DFT results

Compound; Space group; Theory; Heat of formation [eV/atom]
TlBa2PuO6; C2/m; r²SCAN+U; -2.54
cubic CuFe3O6; Ia-3; r²SCAN+U; -1.41